Simulation summary

NbTcSi (P-62m) was studied in the RPA on formation and cohesion (on PBEsol's orbitals), where its formation energy by the RPA equals -0.64 eV per atom.
Within the RPA on formation and cohesion (on PBEsol's orbitals), RbSH (P21/m) is found to have a formation energy by the RPA of -0.92 eV per atom and a cohesive energy by the RPA of 2.85 eV per atom. In experiments on RbSH (R-3m), the formation enthalpy is -62.4 kcal/mol (298 K).